formula	symmetry	theory	result
BaCuO2	P4/mmm	BLYP	cell volume V (Z = 1) 65.67 Å³
Cd5ZnSe2Te4	P3m1	r2SCAN+SOC	unit-cell volume 383.1 Å³; number of atoms in the cell 12; volume per atom 31.92 Å³
YZnAl	P6_3/mmc	PET-OMAD-S (machine-learned potential)	volume of the conventional unit cell 240.1 Å³; number of atoms in the cell 12
Mn8Sb15O29(AsO4)	Pm	r2SCAN+U	volume of the unit cell (57 atoms) 921.1 Å³